First-principles data

With HSE06 with spin–orbit coupling, we obtain for gallium monoarsenide in P4₂/mnm, #136 a number density of carriers of each sign without doping at 600 K of 1.4e+14 per cm³ and a number density of carriers of each sign without doping at 900 K of 1.6e+16 per cm³. With r2SCAN with spin–orbit coupling, we obtain for In₂SiTe in I4̄2d, #122 (remark: The undoped crystal's own electrons and holes change the coefficient by 10 μV/K or more up to 10¹⁸ per cm³ at 900 K, and the second set's often at heavier doping and lower temperature too. Those values hang on the gap, and on giving electrons and holes the same relaxation time. r2SCAN usually makes a gap too narrow. HSE06 gives these bands a gap of 0.98 eV) a number density of carriers of each sign without doping at 600 K of 5.5e+15 per cm³ and a number density of carriers of each sign without doping at 900 K of 1.7e+17 per cm³. Calculations on CuSi₂P₃ in Cc, #9 with r2SCAN with spin–orbit coupling (remark: The undoped crystal's own electrons and holes change the coefficient by 10 μV/K or more up to 10¹⁸ per cm³ at 600 K and up to 10¹⁹ at 900 K, and the second set's often at heavier doping and lower temperature too. Those values, of which some even have their sign reversed, hang on the gap, and on giving electrons and holes the same relaxation time. r2SCAN usually makes a gap too narrow. HSE06 gives these bands a gap of 0.98 eV) yield a number density of carriers of each sign without doping at 300 K of 1.3e+15 per cm³, a number density of carriers of each sign without doping at 600 K of 5.8e+17 per cm³ and a number density of carriers of each sign without doping at 900 K of 6.1e+18 per cm³. Calculations on KP in P212121 with r2SCAN with spin–orbit coupling yield a number density of carriers of each sign without doping at 900 K of 3.2e+16 per cm³. Calculations on ScAsS₃ in Pnma, #62 with HSE06 with spin–orbit coupling yield a number density of carriers of each sign without doping at 900 K of 1.4e+16 per cm³. With r2SCAN with spin–orbit coupling, we obtain for SrSnTe₂ in P4/mmm, #123 (remark: The undoped crystal's own electrons and holes change the coefficient by 10 μV/K or more up to 10¹⁸ per cm³ at 600 K and up to 10¹⁹ at 900 K, and the second set's often at heavier doping and lower temperature too. Those values hang on the gap, and on giving electrons and holes the same relaxation time. r2SCAN usually makes a gap too narrow. HSE06 gives these bands a gap of 0.50 eV) a number density of carriers of each sign without doping at 300 K of 2.1e+15 per cm³, a number density of carriers of each sign without doping at 600 K of 2.2e+17 per cm³ and a number density of carriers of each sign without doping at 900 K of 2e+18 per cm³. With r2SCAN with spin–orbit coupling, we obtain for Bi₂Ge₃S₆ in R3m, #160 (remark: The undoped crystal's own electrons and holes change the coefficient by 10 μV/K or more up to 10²¹ per cm³ at 300 K, up to 10²¹ at 600 K and up to 10²¹ at 900 K, and the second set's often at heavier doping and lower temperature too. Those values, of which some even have their sign reversed, hang on the overlap, and on giving electrons and holes the same relaxation time. r2SCAN can close a real gap. HSE06 gives these bands no gap) a number density of carriers of each sign without doping at 300 K of 6.3e+20 per cm³, a number density of carriers of each sign without doping at 600 K of 6.6e+20 per cm³ and a number density of carriers of each sign without doping at 900 K of 7.1e+20 per cm³. With HSE06 with spin–orbit coupling, we obtain for Ca3As2P in P-62m a number density of carriers of each sign without doping at 300 K of 7.5e+15 per cm³, a number density of carriers of each sign without doping at 600 K of 8.9e+17 per cm³ and a number density of carriers of each sign without doping at 900 K of 6.2e+18 per cm³. Calculations on Al₂SbAs in I4̄2d, #122 with HSE06 with spin–orbit coupling yield a number density of carriers of each sign without doping at 900 K of 2e+15 per cm³. Calculations on BaAl₂P₂ in P2₁/c, #14 with r2SCAN with spin–orbit coupling (remark: The undoped crystal's own electrons and holes change the coefficient by 10 μV/K or more up to 10¹⁸ per cm³ at 900 K, and the second set's often at heavier doping and lower temperature too. Those values hang on the gap, and on giving electrons and holes the same relaxation time. r2SCAN usually makes a gap too narrow. HSE06 gives these bands a gap of 1.56 eV) yield a number density of carriers of each sign without doping at 600 K of 8.4e+14 per cm³ and a number density of carriers of each sign without doping at 900 K of 1.1e+17 per cm³. Calculations on α-moly disilicide in I4/mmm, #139 with r2SCAN with spin–orbit coupling (remark: The undoped crystal's own electrons and holes change the coefficient by 10 μV/K or more up to 10²¹ per cm³ at 300 K, up to 10²¹ at 600 K and up to 10²¹ at 900 K, and the second set's often at heavier doping and lower temperature too. Those values hang on the overlap, and on giving electrons and holes the same relaxation time. HSE06 gives these bands no gap) yield a number density of carriers of each sign without doping at 300 K of 7.2e+20 per cm³, a number density of carriers of each sign without doping at 600 K of 7.4e+20 per cm³ and a number density of carriers of each sign without doping at 900 K of 7.6e+20 per cm³. Calculations on ScRhSi₂ in Pnma, #62 with HSE06 with spin–orbit coupling yield a number density of carriers of each sign without doping at 300 K of 6.9e+20 per cm³, a number density of carriers of each sign without doping at 600 K of 7.2e+20 per cm³ and a number density of carriers of each sign without doping at 900 K of 7.9e+20 per cm³. With HSE06 with spin–orbit coupling, we obtain for LaAs₂P₃ in P2₁/m, #11 a number density of carriers of each sign without doping at 300 K of 2.4e+18 per cm³, a number density of carriers of each sign without doping at 600 K of 1.8e+19 per cm³ and a number density of carriers of each sign without doping at 900 K of 4.7e+19 per cm³.